First-principles data

C10H24Cu2N4O8 (P-1) was studied in LDA (remark: not the ground state; doubtful), where its direction-averaged hole mass m<sub>h</sub> (harmonic mean) equals 3.634 m0.
C6H8N2O2 (P21/c) (at 8 GPa) was studied in OFR2, where its direction-averaged hole mass m<sub>h</sub> (harmonic mean) equals 1.798 m0.
monoclinic Al<sub>3</sub>SbS<sub>4</sub>Se<sub>2</sub> (Cm, #8) was studied in LAK, where its direction-averaged hole mass m<sub>h</sub> (harmonic mean) equals 1.159 m0.
Within r2SCAN, rhombohedral SrCaNBr (R-3m, #166) (remark: doubtful) is found to have a direction-averaged hole mass m<sub>h</sub> (harmonic mean) of 3.765 m0.